Computed values

formula, symmetry, case, theory, remark, result
Ag₂Cl₆CuK, "P1, triclinic", -, r2SCAN+U+rVV10, -, K 3p electron count per atom (filled states) 6.0; EF-referenced center of mass of the occupied K 3p partial DOS -12.43 eV; Ag 4d electron count per atom (filled states) 9.7; EF-referenced center of mass of the occupied Ag 4d partial DOS -2.88 eV; Cu 3d electron count per atom (filled states) 9.3; EF-referenced center of mass of the occupied Cu 3d partial DOS -4.08 eV
Rb2MnSe2, Ibam, -, r2SCAN+rVV10, -, elastic tensor component C44 3.6 GPa; elastic tensor component C55 11.5 GPa; elastic tensor component C66 5.8 GPa
BeHgS₂, "P-4m2, tetragonal", "-2.25% uniaxial deformation along [001], cell otherwise fixed", r²SCAN, -, average nearest-neighbor distance 2.237 angstrom; minimum first-shell coordination distance d_min of Hg 2.521 angstrom; longest center-to-vertex distance in the Hg coordination polyhedron 2.521 angstrom
CoAuZn6, P4/mmm, -, r²SCAN, -, DOS at EF 0.24 per eV per atom
ClCrLuO₄, "C2/m, monoclinic", -, r²SCAN, -, Lu 5d electron count per atom (filled states) 1.1; VBM-referenced center of mass of the occupied Lu 5d partial DOS -3.49 eV; Lu 4f electron count per atom (filled states) 14; VBM-referenced center of mass of the occupied Lu 4f partial DOS -2.89 eV; Cr 3d electron count per atom (filled states) 3.9; VBM-referenced center of mass of the occupied Cr 3d partial DOS -4.90 eV
KMnBr3, Pnma, at 300 K, r2SCAN+U+rVV10, -, cutoff frequency for 50% of the phonon heat transport 34 cm⁻¹; cutoff frequency for 90% of the phonon heat transport 98 cm⁻¹
B₃Sc (21-31) surface, "P6/mmm, hexagonal", -, r²SCAN, -, E_surf 1.59 J/m2
C₆H₇Cl₂N, "P-1, triclinic", -, r2SCAN+rVV10, -, energy separation between the two highest valence bands 0.12 eV
FeGaMgO₄, "Imma, orthorhombic", T/K = 300, r2SCAN+U, -, cutoff frequency for 50% of the phonon heat transport in 100 nm grains 101 cm⁻¹; cutoff frequency for 90% of the phonon heat transport in 100 nm grains 267 cm⁻¹
a-Hf₃₄.₈La₂.₆O₄₀.₇N₂₁.₉, -, -, r2SCAN+rVV10, a learned potential made the glass, ⟨Z*⟩ of Hf 4.87 e; ⟨Z*⟩ of La 4.41 e; ⟨Z*⟩ of N -3.27 e; ⟨Z*⟩ of O -2.69 e
InMoO4F, C2/m, -, r2SCAN with spin–orbit coupling, -, r2SCAN band gap with spin-orbit coupling 4.39 eV
F₆TiZr, "R-3m, rhombohedral", -, r2SCAN+U, -, average vibrational frequency of the zirconium atoms 247 cm⁻¹; average vibrational frequency of the titanium atoms 262 cm⁻¹; average vibrational frequency of the fluorine atoms 261 cm⁻¹
AlSc2In, Cmcm, -, GGA-PBEsol, -, softest optical mode frequency at q = 0 (negative if unstable) 23.73 cm⁻¹
B₂O₁₆S₄Zn, "P2₁/c, monoclinic", -, r²SCAN, -, clamped-ion dielectric permittivity ε(∞) 2.49; vibrational part of the static dielectric constant 2.97; refractive index 1.58; linear birefringence 0.036; reflectance R (hν < Eg) 0.050; electronic part of the polarisability (αel) 21.4 Å³ per formula unit
In₂O₆SnZn, "R3, rhombohedral", -, HSE, -, calculated energy band gap 2.97 eV
AcScF6, R-3, "F vacancy, in the growth that favours it most", r2SCAN with HSE06 band edges, -, charge-state +1 formation energy (EF at the VB maximum) -6.24 eV; charge-state 0 formation energy (EF at the VB maximum) 1.03 eV; charge-state -1 formation energy (EF at the VB maximum) 9.27 eV